Simulation summary

[PET-OMAD-S+D3(BJ) (machine-learned potential)] LiGaC4N4 (P-43m): cell volume V (Z = 1) = 202.7 Å³, volume per atom = 20.27 Å³